DFT results

O4SiTi3 (Imm2) | SevenNet-l3i5 (machine-learned potential) | unit cell volume (16 atoms) 169.9 Å³
HgIn2Y6Zn3 (I4mm) | PET-OMat-S (machine-learned potential) | unit cell volume 592.2 Å³ | number of formula units Z 2